According to r2SCAN+U, CuMn2CrO6 (space group P1) (at 300 K) has a cubic forces at classical thermal displacements percent of harmonic of 14, a four phonon percent of heat carrying phonons scattering of 4 and a tunnelling percent of conductivity of 2.

According to DFT (r2SCAN), rhombohedral BaMg2O8V2 (space group R-3) (calculated at 600 K) has a cubic forces at classical thermal displacements percent of harmonic of 22, a four phonon percent of heat carrying phonons scattering of 17 and a tunnelling percent of conductivity of 29.

At the r2SCAN+rVV10 level, defect chalcopyrite Al2CdTe4 (calculated at 600 K) shows a cubic forces at classical thermal displacements percent of harmonic of 27, a four phonon percent of heat carrying phonons scattering of 16 and a tunnelling percent of conductivity of 4.

According to DFT (r2SCAN), KBS2O8 (space group P4/ncc) (at 600 K) has a cubic forces at classical thermal displacements percent of harmonic of 18.

At the DFT (r2SCAN) level, tetragonal Cr12Ga2S24Zn3 (space group I-4m2) (calculated at 600 K) shows a cubic forces at classical thermal displacements percent of harmonic of 22, a four phonon percent of heat carrying phonons scattering of 7 and a tunnelling percent of conductivity of 6.

At the r2SCAN+U level, tetragonal Mn2O4Zn (space group I4_1/amd) (calculated at 600 K) shows a cubic forces at classical thermal displacements percent of harmonic of 23, a four phonon percent of heat carrying phonons scattering of 10 and a tunnelling percent of conductivity of 8.

At the DFT (r2SCAN) level, tetragonal CrO6PtSn (space group P4_2nm) (calculated at 300 K) shows a cubic forces at classical thermal displacements percent of harmonic of 13, a four phonon percent of heat carrying phonons scattering of 2 and a tunnelling percent of conductivity of 1.

According to r2SCAN+rVV10, orthorhombic CsErTe3Zn (space group Cmcm) (calculated at 300 K) has a cubic forces at classical thermal displacements percent of harmonic of 22, a four phonon percent of heat carrying phonons scattering of 11 and a tunnelling percent of conductivity of 6.

According to DFT (r2SCAN), GaAl(BO3)2 (space group R-3) (at 600 K) has a cubic forces at classical thermal displacements percent of harmonic of 16, a four phonon percent of heat carrying phonons scattering of 6 and a tunnelling percent of conductivity of 7.

According to DFT (r2SCAN), monoclinic Ca2Nb2O7 (space group C2/m) (calculated at 300 K) has a cubic forces at classical thermal displacements percent of harmonic of 15, a four phonon percent of heat carrying phonons scattering of 12 and a tunnelling percent of conductivity of 9.

At the DFT (r2SCAN) level, orthorhombic CuSe3TlZr (space group Cmcm) (calculated at 300 K) shows a cubic forces at classical thermal displacements percent of harmonic of 23, a four phonon percent of heat carrying phonons scattering of 20 and a tunnelling percent of conductivity of 19.

According to DFT (r2SCAN), cubic Ca6S8Zr (space group Fm-3m) (calculated at 600 K) has a cubic forces at classical thermal displacements percent of harmonic of 25, a four phonon percent of heat carrying phonons scattering of 11 and a tunnelling percent of conductivity of 15.